formula & symmetry & theory & remark & formation energy [eV atom⁻¹] \\
\hline
Au$_6$PdAl & I4/mmm, no. 139 & DFT-LDA & doubtful: it includes the strain energy of another functional's geometry & -0.21 \\
MgCs$_2$Te$_2$ & P-4m2, no. 115 & r2SCAN+rVV10 & - & -1.15 \\
AuCuY$_2$ & Fm-3m, no. 225 & r2SCAN meta-GGA & - & -0.57 \\
CoBaS$_2$O$_8$ & C2/m, no. 12 & HSE06 hybrid DFT & - & -1.94 \\
Au$_3$PdKC$_6$N$_6$ & P312, no. 149 & vdW-DF2 & doubtful: it includes the strain energy of another functional's geometry & 0.10 \\
Ni$_4$Pt$_2$Mn$_2$Fe & Immm, no. 71 & BEEF-vdW & not the ground state; doubtful: it includes the strain energy of another functional's geometry & -0.10 \\
TiAu5 & Cmmm & DFT (PBEsol) & - & -0.18 \\
EuNi2Sb2 & I4/mmm & HSE06 hybrid DFT & doubtful: it includes the strain energy of another functional's geometry & -0.65 \\
spinel CdSc$_2$Se$_4$ & - & TM & doubtful: it includes the strain energy of another functional's geometry & -1.41 \\
Mg$_3$BN$_3$ & P6$_3$/m, no. 176 & r2SCAN meta-GGA & - & -1.01 \\
Y$_2$SeO$_6$ & I-42m, no. 121 & MACE-MPA-0 (machine-learned potential) & - & -2.43 \\
InGeSe3 & P-31m & r2SCAN meta-GGA & - & -0.52 \\